Crystal  Symmetry  Functional  Result
SrBF4Br  #31  DFT-r2SCAN  cell volume V (Z = 2) 216.7 Å³
NbZrO4  #123  DFT-PBE  cell volume (Z = 1) 64.72 Å³